DFT results

When a (100)-oriented surface of La₄OSn₂ (space group I4/mmm) (9.6 Å slab) is calculated with DFT-LDA, the density of states within about 0.2 eV of the Fermi level is 1.115 states/eV per atom.
We ran MS-PBEl on LaNSc₂ (space group R-3m) (fixed YSc₂N cell) and found that its density of states within about 0.2 eV of the Fermi level is 1.075 states/eV per atom and its mean Fermi velocity is 2.814 10⁵ m/s.